When rhombohedral Cu<sub>2</sub>Hf<sub>3</sub>Zn<sub>7</sub> (space group No. 166) is calculated with DFT (r2SCAN) (remark: metallic, and in good metals electrons carry most of the heat), the bulk-to-shear modulus ratio is 2.08, the longitudinal elastic wave velocity (v<sub>l</sub>) is 4.56 km s⁻¹, the shear-wave speed c<sub>s</sub> is 2.47 km s⁻¹, the Debye sound velocity v<sub>D</sub> is 2.76 km s⁻¹, the Debye temperature (Θ<sub>D</sub>) is 331 K and the κ<sub>L</sub>,min is 0.86 W m-1 K-1. We ran r²SCAN+rVV10 on trigonal GeC (germanium carbide) (space group No. 147) and found that its atomic volume is 16.6 Å^3/atom. When monoclinic Ag<sub>2</sub>O<sub>7</sub>P<sub>2</sub> (space group No. 15) is calculated with DFT (r2SCAN), the average phonon frequency of the Ag atoms is 142 cm⁻¹, the average phonon frequency of the P atoms is 606 cm⁻¹ and the average phonon frequency of the O atoms is 500 cm⁻¹. When orthorhombic C<sub>3</sub>Ta<sub>2</sub>Zr (space group No. 71) is calculated with DFT (r2SCAN), the elastic constant C<sub>44</sub> is 185 GPa, the elastic constant C<sub>55</sub> is 267 GPa and the elastic constant C<sub>66</sub> is 189 GPa. We ran DFT (LDA) on the tetragonal AsCu<sub>4</sub>(110) surface (space group No. 87) (slab thickness = 12.3 Å) and found that its DOS within ~0.2 eV of E<sub>F</sub> is 0.266 states/eV per atom. We ran r²SCAN+rVV10 on monoclinic CdCu<sub>2</sub>GeSe<sub>3</sub>Te (space group No. 8) and found that its EFG V<sub>zz</sub> (Ge) is -1.43 ×10²¹ V/m², its germanium electric field gradient (EFG) asymmetry parameter is 0.38, its size of the Ge NMR quadrupolar coupling C<sub>Q</sub> is 6.77 MHz, its highest pure quadrupole resonance frequency of germanium is 1.12 MHz, its EFG V<sub>zz</sub> (Te) is 44.7 ×10²¹ V/m² and its tellurium electric field gradient (EFG) asymmetry parameter is 0.36. When MnFe2Co3 (space group P4/mmm) (j: 0.6, double counting: fixed, bands: r2scan, kelvin: 600) is calculated with r²SCAN+DMFT at 600 K with J = 0.6 eV and a fixed double counting, paramagnetic, with an assumed rate for phonons, the paramagnetic-state electrical resistivity at 600 K from dynamical mean-field theory is 61 micro-ohm cm and the paramagnetic DMFT Seebeck coefficient at 600 K is -6.4 uV/K. When the neutral Sn<sub>Hf</sub> defect in trigonal HfSe<sub>2</sub>SnTe<sub>2</sub> (space group No. 164) (vs. pure elements, 24 atoms/cell) is calculated with rev-vdW-DF2 (remark: doubtful: it includes the strain energy of another functional's geometry), the formation energy is 2.72 eV. When tetragonal CuGaZr<sub>4</sub> (space group No. 97) is calculated with DFT-PBEsol, the atomic volume is 19.0 Å^3/atom. When Ti2ZrMoS8 (space group P2/m) (-2.25% uniaxial strain along [100], other dimensions held) is calculated with PBEsol+DMFT, the max. long-lived d moment (PM state) is 0.633 Bohr magnetons, the maximum instantaneous local moment of a d shell is 1.906 Bohr magnetons and the quasiparticle mass enhancement 1/Z is 1.402. When orthorhombic CNa<sub>5</sub>NiO<sub>5</sub> (space group No. 25) is calculated with r²SCAN + spin-orbit coupling, the orbital magnetic moment of nickel with spins along the a axis is 0.046 Bohr magnetons and the Ni orbital moment for magnetization along the c axis is 0.059 Bohr magnetons. When cubic AlFeO<sub>6</sub>Sr<sub>2</sub> (space group No. 225) is calculated with r²SCAN+U, the N(E<sub>F</sub>) is 0.065 per eV per atom. We ran hybrid DFT (HSE06) on monoclinic InLiSe<sub>3</sub>Zr (space group No. 11) and found that its conduction-band effective mass is 0.86 m_e. When rhombohedral C<sub>3</sub>Ga<sub>2</sub>Zr<sub>5</sub> (space group No. 166) (element: Ga) is calculated with r²SCAN, harmonic, the lowest zone-centre optical mode frequency calculated with r2SCAN (negative if imaginary) is 62 cm⁻¹, the max. phonon frequency at q = 0 (r2SCAN, without NAC) is 594 cm⁻¹, the lowest phonon frequency at cell-doubling wave vectors from r2SCAN (negative values denote imaginary modes) is 22 cm⁻¹, the softest unstable phonon frequency calculated with the r2SCAN functional (negative, or 0 if there is none) is 0 cm⁻¹, the highest frequency in the r²SCAN phonon dispersion is 626 cm⁻¹ and the mean vibrational frequency from the r²SCAN functional is 286 cm⁻¹. We ran DFT (r2SCAN) on trigonal Ag<sub>4</sub>In<sub>7</sub>Zn (space group No. 164) and found that its indium 5p occupation number per atom is 2.1 and its normalized first moment of the occupied In 5p projected density of states about E<sub>F</sub> is -3.54 eV. When tetragonal InIr<sub>4</sub>Sn<sub>6</sub> (space group No. 121) is calculated with DFT (r2SCAN), the ⟨ε<sub>2</sub>^inter⟩ (800–2500 nm) is 20.